Simulation summary

According to r2SCAN, the (111) surface of CrB-type NbB (Cmcm) has a r²SCAN adsorption energy E_ads of molecularly adsorbed NH3 of -1.23 eV.

According to r2SCAN, TaNb5C6 (131) (C2/m, No. 12) has a r²SCAN adsorption energy E_ads of molecularly adsorbed NH3 of -0.92 eV.

At the r2SCAN level, YCoSn (101) (Pnma, No. 62) shows a r²SCAN adsorption energy E_ads of molecularly adsorbed NH3 of -1.08 eV.

According to r2SCAN, B2 ZrZn (100) has a r²SCAN adsorption energy E_ads of molecularly adsorbed NH3 of -1.25 eV.